Formula	Symmetry	Functional	Remark	Result
Sr₂RhPdAl₄	Amm2, No. 38	DFT (r2SCAN)	-	cell volume V 357.0 Å³; number of formula units Z 2
CoNiP	P4/nmm, No. 129	DFT (r2SCAN)	-	cell volume V 63.91 Å³; number of formula units Z 2
TlYTeSe	P6₃mc, No. 186	r2SCAN+rVV10	-	cell volume V 251.1 Å³; number of formula units Z 2
Sc2RuNi	P4/mmm	hybrid DFT (HSE06)	-	cell volume V (4 atoms) 63.87 Å³; volume per atom 15.97 Å³
Sb₂S	P3̄m1, No. 164	rev-vdW-DF2	-	cell volume V 245.6 Å³; number of atoms in the cell 9
Sr₂Pd₃Ge	R3̄m, No. 166	hybrid DFT (HSE06)	-	cell volume V (hexagonal axes, 18 atoms) 369.8 Å³; volume per atom 20.55 Å³
MoNi2	P6/mmm	HISS	-	cell volume V (Z = 1) 34.98 Å³
Na₂InPb	P4/mmm, No. 123	r2SCAN+rVV10	-	cell volume V (Z = 1) 105.5 Å³
CaSn₄Te₅	I4/mmm, No. 139	r2SCAN+rVV10	-	cell volume V (Z = 2) 638.4 Å³
PtNi₃Cu₂	P3̄m1, No. 164	hybrid DFT (HSE06)	doubtful	cell volume V 151.0 Å³; number of atoms in the cell 12
YHf₂Zr	Pmm2, No. 25	DFT (PBEsol)	-	cell volume V (4 atoms) 94.35 Å³; volume per atom 23.59 Å³
Sr₄SbNBr₂	P2₁/m, No. 11	DFT (r2SCAN)	-	cell volume V 507.1 Å³; number of formula units Z 2